Simulation summary

Formula	Space group	System	Theory	Result
BaLaPd2Sb2	P-3m1	-	r2SCAN+rVV10	convex hull distance ΔE_hull 0.0 meV per atom; cohesive energy Ec 4.65 eV/atom; electronic DOS g(EF) 0.27 per eV per atom; band value of the electronic specific heat coefficient 3.84 mJ/(mol K²); calculated density 7.38 g/cc; ΔEf with SOC -1.159 eV/atom
LaIr2Si2	I4/mmm	-	r²SCAN	constant-pressure heat capacity at 300 K 115.0 J/(mol K); mass-specific heat capacity at 300 K 0.198 J g⁻¹ K⁻¹; electronic heat capacity 1.0 J/(mol K)
BDy5Ge3	P63/mcm	-	r²SCAN	convex hull distance ΔE_hull 152 meV per atom; electronic DOS g(EF) 0.76 per eV per atom; band value of the electronic specific heat coefficient 16.20 mJ/(mol K²); calculated density 8.50 g/cc
AlBa4Bi4	P42/nmc	-	r2SCAN+rVV10	convex hull distance ΔE_hull 43 meV per atom; cohesive energy Ec 3.51 eV/atom; electronic DOS g(EF) 0.60 per eV per atom; band value of the electronic specific heat coefficient 12.60 mJ/(mol K²); calculated density 6.30 g/cc; ΔEf with SOC -0.987 eV/atom
ordered Sc3Hf0.5Zr1.5	P21/m	-	r²SCAN	convex hull distance ΔE_hull 60 meV per atom; cohesive energy Ec 4.71 eV/atom; electronic DOS g(EF) 1.12 per eV per atom; band value of the electronic specific heat coefficient 13.25 mJ/(mol K²); calculated density 5.03 g/cc; ΔEf with SOC 0.047 eV/atom
LaOs2Si2Yb	P4mm	-	r²SCAN	convex hull distance ΔE_hull 4 meV per atom; cohesive energy Ec 5.92 eV/atom; electronic DOS g(EF) 0.74 per eV per atom; band value of the electronic specific heat coefficient 10.50 mJ/(mol K²); calculated density 10.11 g/cc; ΔEf with SOC -0.655 eV/atom
CoAl3	Cmcm	-	PBEsol+DMFT	γel 5.268 mJ/(mol K²)
B6HfTi2	P6/mmm	element: Hf	r2SCAN+rVV10, harmonic, at constant volume	constant-volume heat capacity at 298 K (r2SCAN, harmonic approximation) 134.1 J/(mol K)